DFT results

Au<sub>3</sub>In<sub>3</sub>Sn<sub>2</sub> in Pmm2, (110)-oriented surface, 7.1 Å slab
functional: r²SCAN
remark: doubtful: it includes the strain energy of another functional's geometry
surface energy: 0.40 J/m2

IK<sub>2</sub>N<sub>3</sub> in P4/mbm
functional: r2SCAN shifted to the HSE06 gap
refractive index at long wavelengths: 1.77
electronic permittivity: 3.13
refractive index at 589 nm: 1.81
birefringence at long wavelengths: 0.209
birefringence at 589 nm: 0.233
Abbe number: 27

AlCo<sub>2</sub>LaO<sub>5</sub> in C2/c
functional: r2SCAN+U
remark: the magnetic order is undecided
magnetic moment: 0.00 μB/atom

melt-quenched amorphous germanium-antimony-tellurium (25 at.% Ge, 40 at.% Sb and 35 at.% Te)
functional: r2SCAN+rVV10
remark: a learned potential made the glass
density: 5.81 g/cm³